1. KNiCoCl6 [P312]: r2SCAN+U+rVV10 electron band mass 15.00 m_0
2. Cs2NdTbTe4 [P-3m1]: r2SCAN+rVV10 electron band mass 0.51 m_0
3. BaSeWO6 [P3]: MS0 electron band mass 1.63 m_0
4. C12H10Br3N2Sb [P-1]: r2SCAN+rVV10 electron band mass 4.40 m_0
5. CsK(BF4)2 [R-3m]: DFT (r2SCAN) electron band mass 0.57 m_0
6. Lu2SiAt2 [R-3m]: r2SCAN+rVV10 electron band mass 0.33 m_0
7. CsHgAlP2 [C2/m]: SCAN electron band mass 0.24 m_0
8. (H3O)Cl·H2O [P21/c]: r2SCAN+rVV10 electron band mass 0.44 m_0
9. Na3Y3HfSe8 [R-3m]: r2SCAN+rVV10 electron band mass 0.65 m_0
10. delafossite CuAlO2 [R-3m]: mTASK electron band mass 0.73 m_0
11. URuH6 [R-3m]: DFT (r2SCAN) electron band mass 3.80 m_0
12. Hf3O3N2 [Cmcm]: DFT (r2SCAN) electron band mass 1.20 m_0